| compound | symmetry | functional | result |
|---|---|---|---|
| CsNaTcCl6 | P-31c, trigonal | r2SCAN+rVV10 | Vzz(Cs) -5.93 ×10²¹ V/m²; asymmetry parameter η of the Cs EFG tensor 0.00; modulus of the cesium nuclear quadrupole coupling e²Qq/h 0.492 MHz; max. NQR freq. (Cs) 0.105 MHz; Vzz(Na) 0.39 ×10²¹ V/m²; asymmetry parameter η of the Na EFG tensor 0.01 |
| CaAg4In8 | I4/mmm, tetragonal | r2SCAN | Vzz(Ca) 0.07 ×10²¹ V/m²; asymmetry parameter η of the Ca EFG tensor 0.00; modulus of the calcium nuclear quadrupole coupling e²Qq/h 0.069 MHz; max. NQR freq. (Ca) 0.015 MHz; Vzz(Ag) -1.61 ×10²¹ V/m²; asymmetry parameter η of the Ag EFG tensor 0.04 |
| Rb3CaCe3Se8 | R-3m, rhombohedral | r2SCAN+rVV10 | Vzz(Rb) -4.19 ×10²¹ V/m²; asymmetry parameter η of the Rb EFG tensor 0.70; modulus of the rubidium nuclear quadrupole coupling e²Qq/h 13.5 MHz; max. NQR freq. (Rb) 7.30 MHz; Vzz(Ca) 0.90 ×10²¹ V/m²; asymmetry parameter η of the Ca EFG tensor 0.00 |
| LiNpZrSe4 | Imma, orthorhombic | r2SCAN+rVV10 | Vzz(Li) 0.01 ×10²¹ V/m²; Vzz(Zr) -3.55 ×10²¹ V/m²; asymmetry parameter η of the Zr EFG tensor 0.68; modulus of the zirconium nuclear quadrupole coupling e²Qq/h 15.1 MHz; max. NQR freq. (Zr) 4.21 MHz |
| Y2TiVO6 | P21/c, monoclinic | r2SCAN+U | Vzz(V) -0.60 ×10²¹ V/m²; asymmetry parameter η of the V EFG tensor 0.35; modulus of the vanadium nuclear quadrupole coupling e²Qq/h 0.760 MHz; max. NQR freq. (V) 0.161 MHz |
| BaMg3TiN4 | Cm | r2SCAN | Vzz(Ba) -7.88 ×10²¹ V/m²; asymmetry parameter η of the Ba EFG tensor 0.34; modulus of the barium nuclear quadrupole coupling e²Qq/h 45.0 MHz; max. NQR freq. (Ba) 22.9 MHz; Vzz(Ti) 4.59 ×10²¹ V/m²; asymmetry parameter η of the Ti EFG tensor 0.34 |
| CuP | Cmcm, orthorhombic | r2SCAN | Vzz(Cu) -3.75 ×10²¹ V/m²; asymmetry parameter η of the Cu EFG tensor 0.93; modulus of the copper nuclear quadrupole coupling e²Qq/h 19.9 MHz; max. NQR freq. (Cu) 11.3 MHz; Vzz(P) -8.35 ×10²¹ V/m²; asymmetry parameter η of the P EFG tensor 0.09 |
| PdPtIn | C2/m | r2SCAN | Vzz(Pd) 4.91 ×10²¹ V/m²; asymmetry parameter η of the Pd EFG tensor 0.06; modulus of the palladium nuclear quadrupole coupling e²Qq/h 78.4 MHz; max. NQR freq. (Pd) 23.5 MHz; Vzz(In) 5.72 ×10²¹ V/m²; asymmetry parameter η of the In EFG tensor 0.01 |
| SrMg30CoO32 | P4/mmm, tetragonal | r2SCAN+U | Vzz(Sr) 0.84 ×10²¹ V/m²; asymmetry parameter η of the Sr EFG tensor 0.41; modulus of the strontium nuclear quadrupole coupling e²Qq/h 6.16 MHz; max. NQR freq. (Sr) 1.01 MHz; Vzz(Co) 10.5 ×10²¹ V/m²; asymmetry parameter η of the Co EFG tensor 0.69 |
| ScIrSi2 | Pnma, orthorhombic | r2SCAN | Vzz(Sc) -2.28 ×10²¹ V/m²; asymmetry parameter η of the Sc EFG tensor 0.24; modulus of the scandium nuclear quadrupole coupling e²Qq/h 12.1 MHz; max. NQR freq. (Sc) 2.58 MHz |
| Li2SnGeBr6 | R3 | r2SCAN+rVV10 | Vzz(Sn) -7.99 ×10²¹ V/m²; asymmetry parameter η of the Sn EFG tensor 0.00; Vzz(Ge) -4.40 ×10²¹ V/m²; asymmetry parameter η of the Ge EFG tensor 0.00; modulus of the germanium nuclear quadrupole coupling e²Qq/h 20.9 MHz; max. NQR freq. (Ge) 3.48 MHz |
| Ca2Pt4Zn3Ga | P-4m2, tetragonal | r2SCAN | Vzz(Ca) 0.73 ×10²¹ V/m²; asymmetry parameter η of the Ca EFG tensor 0.27; modulus of the calcium nuclear quadrupole coupling e²Qq/h 0.720 MHz; max. NQR freq. (Ca) 0.153 MHz; Vzz(Ga) -0.08 ×10²¹ V/m²; asymmetry parameter η of the Ga EFG tensor 0.00 |
| NiCoAs2S2 | P21, monoclinic | r2SCAN | Vzz(Ni) -2.05 ×10²¹ V/m²; asymmetry parameter η of the Ni EFG tensor 0.19; modulus of the nickel nuclear quadrupole coupling e²Qq/h 8.05 MHz; max. NQR freq. (Ni) 4.05 MHz; Vzz(Co) -2.19 ×10²¹ V/m²; asymmetry parameter η of the Co EFG tensor 0.15 |
| Rb3Na2ScF9 | P-3m1, trigonal | r2SCAN | Vzz(Na) -0.21 ×10²¹ V/m²; asymmetry parameter η of the Na EFG tensor 0.00; modulus of the sodium nuclear quadrupole coupling e²Qq/h 0.537 MHz; max. NQR freq. (Na) 0.268 MHz; Vzz(Sc) -0.19 ×10²¹ V/m²; asymmetry parameter η of the Sc EFG tensor 0.00 |
| Nb2Fe3Ge | P63/mmc, hexagonal | r2SCAN | Vzz(Nb) -3.71 ×10²¹ V/m²; asymmetry parameter η of the Nb EFG tensor 0.00; modulus of the niobium nuclear quadrupole coupling e²Qq/h 28.7 MHz; max. NQR freq. (Nb) 4.79 MHz; Vzz(Fe) -3.96 ×10²¹ V/m²; asymmetry parameter η of the Fe EFG tensor 0.73 |
| Cu2O | Imma, orthorhombic | r2SCAN | Vzz(O) -7.58 ×10²¹ V/m²; asymmetry parameter η of the O EFG tensor 0.32; modulus of the oxygen nuclear quadrupole coupling e²Qq/h 4.69 MHz; max. NQR freq. (O) 1.38 MHz |
| KTiVCl6 | C2/c | r2SCAN+U+rVV10 | Vzz(K) -1.05 ×10²¹ V/m²; asymmetry parameter η of the K EFG tensor 0.25; modulus of the potassium nuclear quadrupole coupling e²Qq/h 1.53 MHz; max. NQR freq. (K) 0.775 MHz; Vzz(Ti) 8.98 ×10²¹ V/m²; asymmetry parameter η of the Ti EFG tensor 0.08 |
| Y2Pd2In | Cmmm | r2SCAN | Vzz(In) -16.4 ×10²¹ V/m²; asymmetry parameter η of the In EFG tensor 0.31; modulus of the indium nuclear quadrupole coupling e²Qq/h 306 MHz; max. NQR freq. (In) 50.6 MHz |
| AuInGeSe3 | Cmcm, orthorhombic | r2SCAN | Vzz(In) 8.88 ×10²¹ V/m²; asymmetry parameter η of the In EFG tensor 0.07; modulus of the indium nuclear quadrupole coupling e²Qq/h 166 MHz; max. NQR freq. (In) 27.6 MHz; Vzz(Ge) 10.8 ×10²¹ V/m²; asymmetry parameter η of the Ge EFG tensor 0.32 |
| CsSrTaSe4 | P21/m | r2SCAN+rVV10 | Vzz(Cs) 3.66 ×10²¹ V/m²; asymmetry parameter η of the Cs EFG tensor 0.53; modulus of the cesium nuclear quadrupole coupling e²Qq/h 0.303 MHz; max. NQR freq. (Cs) 0.063 MHz; Vzz(Sr) 3.85 ×10²¹ V/m²; asymmetry parameter η of the Sr EFG tensor 0.47 |
| Sc5AgIn4 | P4/mmm, tetragonal | r2SCAN | Vzz(Ag) 6.24 ×10²¹ V/m²; asymmetry parameter η of the Ag EFG tensor 0.00 |
| La3Y2Ag3 | Immm, orthorhombic | r2SCAN | Vzz(Y) 7.05 ×10²¹ V/m²; asymmetry parameter η of the Y EFG tensor 0.36 |
| BiCmI6 | C2 | r2SCAN+rVV10 | Vzz(Bi) -2.65 ×10²¹ V/m²; asymmetry parameter η of the Bi EFG tensor 0.29; modulus of the bismuth nuclear quadrupole coupling e²Qq/h 27.0 MHz; max. NQR freq. (Bi) 4.47 MHz |
| LaMgCuSi2 | I-4m2, tetragonal | r2SCAN | Vzz(Si) 2.97 ×10²¹ V/m²; asymmetry parameter η of the Si EFG tensor 0.99 |